Computed values

r²SCAN gives ScTi2Se4 (C2/m) a ħω_p of 1.42 eV, a root-mean-square Fermi velocity of 2.33 ×10⁵ m/s, an interconnect figure of merit ρλ of 57.9 ×10⁻¹⁶ Ω m², a minimum plasma energy ħω_p of 0.48 eV, an ωp,max of 2.32 eV and an electrical resistivity times electron mean free path (ρ·λ) for transport along the best axis of 22.2 ×10⁻¹⁶ Ω m².